Simulation summary

Compound; Symmetry; System; Method; Remark; Result
SbSn2Ti6; P-62m; -; r2SCAN meta-GGA; -; "11 component of the elastic stiffness tensor in Voigt notation 181 GPa; 12 component of the elastic stiffness tensor in Voigt notation 102 GPa; 13 component of the elastic stiffness tensor in Voigt notation 93.9 GPa; 33 component of the elastic stiffness tensor in Voigt notation 138 GPa; 44 component of the elastic stiffness tensor in Voigt notation 58.3 GPa"
C20H22F4I2N4O2; P-1; -; r2SCAN+rVV10; -; CBM effective mass 3.70 mₑ
Ge2HfSi2Ti3; Pm; -; DFT (PBEsol); -; N(E) within ~0.2 eV of E_F 0.294 states/eV per atom
AlC2GeTi4; P-6m2; -; r2SCAN meta-GGA; -; "11 component of the elastic stiffness tensor in Voigt notation 319 GPa; 12 component of the elastic stiffness tensor in Voigt notation 74.9 GPa; 13 component of the elastic stiffness tensor in Voigt notation 78.1 GPa; 33 component of the elastic stiffness tensor in Voigt notation 305 GPa; 44 component of the elastic stiffness tensor in Voigt notation 124 GPa"
CaPbCdO2Cl2; Cm; -; mBJ; doubtful; hole eff. mass (directional harmonic avg.) 2.469 mₑ
AgBa2F12Ni3; C2/m; -; r2SCAN+U; -; "Ag-site V_zz -9.62 ×10²¹ V/m²; Ag quadrupolar asymmetry parameter η_Q 0.59; Ba-site V_zz 20.0 ×10²¹ V/m²; Ba quadrupolar asymmetry parameter η_Q 1; magnitude of e²qQ/h at the Ba site 114 MHz; highest Ba NQR frequency 65.9 MHz"
CaSnZn2; Fm-3m; -; r2SCAN meta-GGA; -; formation energy -0.20 eV/atom
Ag2CuPd2; C2/c; -; r2SCAN meta-GGA; -; "Bader volume averaged over Pd sites 16.2 Å³; Bader volume averaged over Cu sites 12.2 Å³; Bader volume averaged over Ag sites 15.7 Å³"
BiLa2N; P4/nmm; -; r2SCAN+rVV10; -; "shortest La–N bond length 2.27 Å; shortest La–Bi bond length 3.41 Å"
Ag2Al2La; I4/mmm; +1.5% biaxial (110) strain at constant perpendicular cell length; PET-MAD-S 1.6 (machine-learned potential); doubtful: it relaxed to a cell whose proportions differ from the given one's by over 8%; lowest zone-centre optic mode frequency (negative when imaginary) 77.96 1/cm
Na3S6Sr2U; C2/m; -; HSE06 hybrid DFT; -; calculated E_g^dir 2.87 eV
GeIr4Sn3Sr2; P-4m2; -; r2SCAN meta-GGA; -; "interband contribution to ε_2 at 0.5 eV 67; interband contribution to ε_2 at 0.75 eV 42; interband contribution to ε_2 at 1 eV 39; interband contribution to ε_2 at 1.25 eV 31; interband contribution to ε_2 at 1.5 eV 22; interband contribution to ε_2 at 2 eV 15"
GeMnNa2O4; Pc; Sb substituting for Mn, 1/4 substitution; DFT (PBEsol); -; substitution energy 2.56 eV
Fe3MgO12P3; P1; -; r2SCAN+U; -; "45 component of the elastic stiffness tensor in Voigt notation -2.9 GPa; 46 component of the elastic stiffness tensor in Voigt notation 3.6 GPa; 56 component of the elastic stiffness tensor in Voigt notation 6.3 GPa"
C10H14CdN4O4; P-1; -; r2SCAN+rVV10; -; "2p orbital population per N atom (occupied states) 3.4; nitrogen 2p band centre (filled states only, valence band top at zero) -4.69 eV; 1s orbital population per H atom (occupied states) 0.6; hydrogen 1s band centre (filled states only, valence band top at zero) -5.54 eV"
Al3N4Y; Cm; -; r2SCAN shifted to the HSE06 gap; -; "index of refraction at 18° to the a-axis for a wavelength of 589 nm 2.20; real part of the refractive index for E ∥ b at 589 nm 2.25; refractive index at 589 nm at 46° to the c axis 2.28"
MgRu2Si; Fm-3m; -; r2SCAN meta-GGA; -; "4d orbital population per Ru atom (occupied states) 7.7; barycentre of the filled part of the Ru 4d band referenced to the Fermi energy -2.11 eV; 3p orbital population per Si atom (occupied states) 2.9; barycentre of the filled part of the Si 3p band referenced to the Fermi energy -4.13 eV"
AsCdNa; Pnma; Ho substituting for Na; HSE06 hybrid DFT; "further charges may be stable; 4f levels left out"; "charge-state transition level (+/2+) referenced to the VBM 0.23 eV; charge-state transition level (+/2+) under the CBM 0.00 eV; charge-state transition level (0/+) referenced to the VBM 0.23 eV; charge-state transition level (0/+) under the CBM 0.00 eV"
NpTe3Tl2; C2/m; -; r2SCAN+rVV10; -; formation energy -0.74 eV/atom
MgSiAsP; Cc; Mg vacancy; DD-RSH-CAM; further charges may be stable; "charge-state transition level (0/2+) referenced to the VBM 0.32 eV; charge-state transition level (0/2+) under the CBM 1.69 eV; charge-state transition level (-/0) referenced to the VBM 0.57 eV; charge-state transition level (-/0) under the CBM 1.44 eV; charge-state transition level (2-/-) referenced to the VBM 1.06 eV; charge-state transition level (2-/-) under the CBM 0.95 eV"
La2O6VZn; P2_1/c; -; r2SCAN+U; -; "molecular-field ordering temperature 2.8 K; θ_CW -1.8 K"
Fr3BiF8; P63mc; -; r2SCAN meta-GGA; -; "Bader volume averaged over Fr sites 39.8 Å³; Bader volume averaged over Bi sites 11.6 Å³; Bader volume averaged over F sites 16.7 Å³"
amorphous Si32Te63Se5; -; -; r2SCAN+rVV10; a learned potential made the glass; "electronic contribution to the dielectric constant 8.28; total static dielectric constant 11.0"
NaSr3RuO6; R-3c; -; r2SCAN meta-GGA; -; "root-mean-square displacement of Na along one axis at 298 K 0.094 Å; root-mean-square displacement of Sr along one axis at 298 K 0.077 Å; root-mean-square displacement of Ru along one axis at 298 K 0.058 Å; root-mean-square displacement of O along one axis at 298 K 0.083 Å"